compound  symmetry  method  result
cubic Ar(110)/monoclinic ScTaO4(110)  -  r²SCAN+rVV10  work of separation 0.162 J/m²; shortest distance across 3.48 Å; interface dipole -0.145 eV
Ba2Cd2P3  C2/m, No. 12  r²SCAN+rVV10  nearest neighbours (P–P) 2.25 Å; nearest neighbours (Cd–P) 2.63 Å; nearest neighbours (Ba–P) 3.18 Å
cubic Cu3NbS4(100)/cubic SrTiO3(100)  -  r²SCAN+rVV10 with HSE06 band edges  valence offset (film less substrate) -0.13 eV; conduction offset (film less substrate) -0.89 eV
NaHg2  P6/mmm, No. 191  r²SCAN  colour CIELAB (L*) 83; colour CIELAB (a*) 1; colour CIELAB (b*) 11; colour CIELAB (C*) 11
C14H15ClN2O2S  P-1, No. 2  r²SCAN+rVV10  mean Bader charge (C) 0.26 e; mean Bader charge (H) 0.11 e; mean Bader charge (O) -1.20 e; mean Bader charge (N) -1.30 e; mean Bader charge (S) -0.06 e; mean Bader charge (Cl) -0.26 e
MnGe6Se8  R-3, No. 148  r²SCAN+rVV10  shear modulus 15.2 GPa; Young's modulus 38.4 GPa; Poisson ratio 0.27; density 5.04 g/cm³; hydrostatic bulk modulus 22.8 GPa; universal anisotropy index 4.8
Zr2Ta3Rh  P63/mmc  r²SCAN  unscreened plasma energy of free electrons 3.38 eV; least unscreened plasma energy over polarisations 3.21 eV; lowest plasmon 9.24 eV; plasmonic quality −ε1/ε2 at 633 nm 0.15; sunlight absorbed by an opaque piece 39 %; daylight through a 10 nm film 19 %
La2Ru2In  Immm, No. 71  r²SCAN  states at the Fermi level 0.87 per eV per atom